Calculated properties

Q: What does PET-MAD-S 1.6 (machine-learned potential) give for AgRa2ReS6 [No. 225]?
A: The volume of the conventional unit cell is 993.3 Å³, the number of formula units Z is 4 and the volume per atom is 24.83 Å³.

Task: estimate the r2SCAN result for CoCuSn2 [No. 164].
Answer: volume of the conventional unit cell 70.40 Å³, number of formula units Z 1 and volume per atom 17.60 Å³

Q: What does PBE give for ordered In0.25Ga0.75N [No. 156]?
A: The volume of the conventional unit cell (16 atoms) is 205.0 Å³.

Task: estimate the GFN1-xTB (tight binding) result for CSi4 [No. 166].
Answer: volume of the conventional unit cell (hexagonal axes) 524.1 Å³ and number of atoms in the cell 30

Task: estimate the r2SCAN result for TlV5Se8 [Cm].
Answer: volume of the conventional unit cell 596.1 Å³ and number of formula units Z 2

Task: estimate the SevenNet-l3i5 (machine-learned potential) result for ordered In0.8Ga0.2Sb [No. 8].
Answer: volume of the conventional unit cell 703.8 Å³ and number of atoms in the cell 20

Task: estimate the r2SCAN result for Al2Co4MnSc [No. 166].
Answer: volume of the conventional unit cell (hexagonal axes, Z = 3) 292.3 Å³

Q: What does r2SCAN+rVV10 give for PtTaTe3 [No. 12]?
A: The volume of the conventional unit cell is 513.4 Å³ and the number of atoms in the cell is 20.

Q: What does r2SCAN give for ReSiTi [No. 189]?
A: The volume of the conventional unit cell is 128.4 Å³ and the number of formula units Z is 3.

Task: estimate the PBEsol result for olivine LiMgO4P.
Answer: volume of the conventional unit cell 280.6 Å³ and number of atoms in the cell 28

Task: estimate the r2SCAN result for BaBiMg2Sb [No. 63].
Answer: volume of the conventional unit cell (20 atoms) 636.0 Å³

Task: estimate the optB86b-vdW result for PSn [No. 194].
Answer: volume of the conventional unit cell (Z = 4) 215.6 Å³

Q: What does r2SCAN give for O8SnTi3 [No. 3]?
A: The volume of the conventional unit cell is 130.2 Å³ and the number of atoms in the cell is 12.

Q: What does HSE06 give for BaH6Li2Sr [No. 123]?
A: The volume of the conventional unit cell is 117.8 Å³ and the number of formula units Z is 1.

Task: estimate the PBE result for Ce3PbB [Pm-3m].
Answer: volume of the conventional unit cell (Z = 1) 134.1 Å³ and volume per atom 26.83 Å³

Task: estimate the r2SCAN result for ZnCdSn2P3As [P1].
Answer: volume of the conventional unit cell (8 atoms) 197.4 Å³ and volume per atom 24.68 Å³

Q: What does PET-MAD-S 1.6 (machine-learned potential) give for O3Te [No. 167]?
A: The volume of the conventional unit cell (hexagonal axes) is 277.3 Å³ and the number of formula units Z is 6.

Task: estimate the HISS result for Ru2Si [No. 225].
Answer: volume of the conventional unit cell 169.1 Å³ and number of formula units Z 4

Q: What does r2SCAN+rVV10 give for ScZr3C3 [Cm]?
A: The volume of the conventional unit cell (42 atoms) is 626.2 Å³.

Task: estimate the PET-MAD-S 1.6 (machine-learned potential) result for CdGeP2 [No. 160].
Answer: volume of the conventional unit cell (hexagonal axes) 278.4 Å³ and number of formula units Z 3

Q: What does HSE06 give for Cm3CdO4 [No. 221] (remark: not the ground state)?
A: The volume of the conventional unit cell (8 atoms) is 123.9 Å³.

Q: What does r2SCAN+D3(BJ) give for C4H5N3O5 [No. 2]?
A: The volume of the conventional unit cell is 318.0 Å³ and the number of formula units Z is 2.

Q: What does PBEsol give for PtSi [No. 129]?
A: The volume of the conventional unit cell is 57.59 Å³, the number of formula units Z is 2 and the volume per atom is 14.40 Å³.

Q: What does PBEsol give for Al5InN5P [No. 156]?
A: The volume of the conventional unit cell is 150.6 Å³ and the number of formula units Z is 1.

Q: What does LDA give for Cr2S3Se [No. 156]?
A: The volume of the conventional unit cell is 96.10 Å³ and the number of formula units Z is 1.

Task: estimate the r2SCAN+rVV10 result for Zr2AgGa [P4/mmm].
Answer: volume of the conventional unit cell (Z = 1) 75.54 Å³ and volume per atom 18.89 Å³

Task: estimate the BEEF-vdW result for Cl4GaY [No. 12].
Answer: volume of the conventional unit cell 381.3 Å³ and number of atoms in the cell 12

Task: estimate the SevenNet-l3i5 (machine-learned potential) result for Cr3Ru4V [No. 229].
Answer: volume of the conventional unit cell 214.0 Å³ and number of atoms in the cell 16

Task: estimate the MACE-MPA-0 (machine-learned potential) result for Ba2BiCu3O6 [No. 123].
Answer: volume of the conventional unit cell 191.1 Å³ and number of formula units Z 1

Task: estimate the LDA result for AuCu2Al [P4/mmm].
Answer: volume of the conventional unit cell 52.68 Å³ and number of formula units Z 1

Q: What does PET-OMAD-S (machine-learned potential) give for rhombohedral KNbO3 [R3m]?
A: The volume of the conventional unit cell (hexagonal axes) is 193.0 Å³ and the number of atoms in the cell is 15.

Q: What does WC give for TiWRu2 [P4/mmm]?
A: The volume of the conventional unit cell is 57.62 Å³ and the number of atoms in the cell is 4.